Computed values

alpha-sodium hydroxide / DFT (r2SCAN) / cell volume V (Z = 4) 125.8 Å³
nickel ditelluride (Pa-3) / DFT (r2SCAN) / cell volume V (Z = 4) 261.7 Å³
AlIn3N4 (Cm) / PET-OMat-S (machine-learned potential) / cell volume V 233.3 Å³ / number of atoms in the cell 16
Rb2CdSnCl6 (R-3) / DFT (r2SCAN) / cell volume V (hexagonal axes) 912.7 Å³ / number of formula units Z 3